First-principles data

Crystal; Symmetry; Case; Method; Result
Ca₂Ta₂O₇; C2/m, no. 12; F_{O}, site 8j at 0.23 0.16 0.21; r2SCAN with HSE06 band edges; "E(+/0) - E_VBM 4.99 eV; E_CBM - E(+/0) 1.26 eV; E(0/−) - E_VBM 5.43 eV; E_CBM - E(0/−) 0.82 eV"
C₂H₆BaN₈O₄; C2/c, no. 15; -; r2SCAN+rVV10; "bulk/shear modulus ratio 2.28; longitudinal sound velocity v_L 4.71 km s⁻¹; shear wave velocity 2.48 km s⁻¹; average sound velocity 2.77 km s⁻¹; Debye temperature (Θ_D) 384 K; κ_L,min 1.2 W m⁻¹ K⁻¹"
TiSbSe4; -; sheet; PBEsol; electron work function 5.55 eV
MgTi23O40; Cm; -; r2SCAN+U; "elastic modulus c11 268 GPa; elastic modulus c12 102 GPa; elastic modulus c13 162 GPa; elastic modulus c22 296 GPa; elastic modulus c23 121 GPa; elastic modulus c33 278 GPa"